Computed values

Q: What does PBE+D3(BJ) give for 2H-TaS₂?
A: The unit cell volume is 113.6 Å³, the number of formula units Z is 2 and the volume per atom is 18.94 Å³.

Task: estimate the r2SCAN+rVV10 result for CuAu-I In₀.₅Al₀.₅As.
Answer: unit cell volume 100.9 Å³ and number of atoms in the cell 4

Q: What does r²SCAN give for Y₄Os₃Ga₅ [Amm2, orthorhombic]?
A: The unit cell volume (Z = 2) is 438.5 Å³.

Task: estimate the r²SCAN result for Mo₃S₄ [R3̄, rhombohedral].
Answer: unit cell volume (hexagonal axes) 810.6 Å³, number of formula units Z 6 and volume per atom 19.30 Å³

Q: What does r²SCAN give for La₃ScN₂O₃ [Cm, monoclinic]?
A: The unit cell volume is 318.3 Å³ and the number of atoms in the cell is 18.

Task: estimate the r²SCAN result for BaNiS₃ [P6₃/mmc, hexagonal].
Answer: unit cell volume (10 atoms) 217.0 Å³ and volume per atom 21.70 Å³

Q: What does r²SCAN give for Ag₂CuAl [I4̄m2, tetragonal]?
A: The unit cell volume (Z = 2) is 120.9 Å³.

Task: estimate the r2SCAN+rVV10 result for Pb₂NbO₄ [I4/mmm, tetragonal].
Answer: unit cell volume (14 atoms) 209.5 Å³ and volume per atom 14.97 Å³

Task: estimate the GGA-PBE result for TaNbP2 [Imm2].
Answer: unit cell volume 127.6 Å³ and number of formula units Z 2

Task: estimate the GGA-PBEsol result for Ag₂Ni₃In [R3̄m, rhombohedral].
Answer: unit cell volume (hexagonal axes, 18 atoms) 257.3 Å³

Q: What does OFR2 give for Mg₂PdAl [P6₃/mmc, hexagonal]?
A: The unit cell volume is 141.4 Å³ and the number of formula units Z is 2.

Q: What does r2SCAN+rVV10 give for Li₂ThSnSe₄ [P2/m, monoclinic]?
A: The unit cell volume is 196.6 Å³ and the number of atoms in the cell is 8.

Task: estimate the DFT-LDA result for Nb2Co2GaBi [I-42d].
Answer: unit cell volume (24 atoms) 393.7 Å³

Q: What does MACE-MPA-0 (machine-learned potential) give for MgZrIrCo [P4/nmm, tetragonal]?
A: The unit cell volume (8 atoms) is 129.9 Å³.

Task: estimate the r2SCAN+U+rVV10 result for Be₂MnI₆ [Ibam, orthorhombic].
Answer: unit cell volume 1312 Å³ and number of atoms in the cell 36

Q: What does r²SCAN give for Pd₄Al₇In [P4̄3m, cubic]?
A: The unit cell volume is 212.8 Å³ and the number of formula units Z is 1.

Q: What does GGA-PBE give for Ta₄VSiB₂ [I4/mcm, tetragonal]?
A: The unit cell volume is 432.3 Å³ and the number of atoms in the cell is 32.

Q: What does RPBE give for Mg₄Nb₂O₉ [P3̄c1, trigonal]?
A: The unit cell volume is 341.7 Å³, the number of formula units Z is 2 and the volume per atom is 11.39 Å³.

Task: estimate the GGA-PBEsol result for MgHfZrIn [P2/m, monoclinic].
Answer: unit cell volume 83.55 Å³ and number of atoms in the cell 4

Task: estimate the r²SCAN result for Zr₃CN [Imm2, orthorhombic].
Answer: unit cell volume (10 atoms) 152.3 Å³

Task: estimate the PET-OMAD-S (machine-learned potential) result for Al₂InGa₃Sb₆ [P31m, trigonal].
Answer: unit cell volume (12 atoms) 355.9 Å³

Task: estimate the GGA-PBEsol result for Cu₂Hg₄Al₂Te₃Se₅ [Pm, monoclinic].
Answer: unit cell volume 429.7 Å³ and number of formula units Z 1

Q: What does r²SCAN give for Ba₂Au₃Ge [Pmm2, orthorhombic]?
A: The unit cell volume is 169.3 Å³, the number of formula units Z is 1 and the volume per atom is 28.21 Å³.

Task: estimate the r2SCAN+rVV10 result for TaSe₂ [C2/m, monoclinic].
Answer: unit cell volume 397.4 Å³, number of formula units Z 6 and volume per atom 22.08 Å³